DFT (r2SCAN) gives orthorhombic AgTaO2(SeO3) (Pbcm) (remark: has imaginary modes; without LO-TO splitting) a highest Γ-point phonon frequency of 1020 cm-1. HSE06+D3(BJ) gives monoclinic ordered Cd0.25Hg0.75O (Pm) (-1% biaxial strain in the (010) plane) (remark: without LO-TO splitting) a highest Γ-point phonon frequency of 628 cm-1. SevenNet-l3i5 (machine-learned potential) predicts that hexagonal TaAuAl (P6_3/mmc) (remark: without LO-TO splitting) has a highest Γ-point phonon frequency of 270 cm-1. MACE-MPA-0 (machine-learned potential) predicts that SrPbMgO2ICl (Cm) (on the lattice of SrPbCdO2ICl) (remark: without LO-TO splitting) has a highest Γ-point phonon frequency of 543 cm-1. vdW-DF3-opt2 gives tetragonal KNa2VO4 (I-42m) (remark: without LO-TO splitting) a highest Γ-point phonon frequency of 808 cm-1. r2SCAN+U predicts that monoclinic FeV2O6 (C2/c) (remark: without LO-TO splitting) has a highest Γ-point phonon frequency of 951 cm-1. hybrid DFT (HSE06) gives cubic CaTiO3 (Pm-3m) (remark: without LO-TO splitting) a highest Γ-point phonon frequency of 587 cm-1. DFT (r2SCAN) gives cubic MgYPt4 (F-43m) (on the lattice of MgYNi4) (remark: without LO-TO splitting) a highest Γ-point phonon frequency of 408 cm-1. DFT (r2SCAN) gives cubic NaTaF6 (Fm-3m) (remark: without LO-TO splitting) a highest Γ-point phonon frequency of 705 cm-1. r2SCAN+U gives monoclinic BaTmFe4O7 (P2_1) (remark: without LO-TO splitting) a highest Γ-point phonon frequency of 643 cm-1. DFT (r2SCAN) predicts that orthorhombic NaCa2TaO5 (Immm) (remark: without LO-TO splitting) has a highest Γ-point phonon frequency of 756 cm-1. SevenNet-0 (machine-learned potential) predicts that orthorhombic CsTlTiCl5Br (Imm2) (remark: without LO-TO splitting) has a highest Γ-point phonon frequency of 298 cm-1.